First-principles data

Within vdW-DF2, C$_{20}$H$_{14}$N$_{4}$ in P$\bar{1}$ (under an applied pressure of 6 GPa) is found to have an electron effective mass of 1.50 electron masses.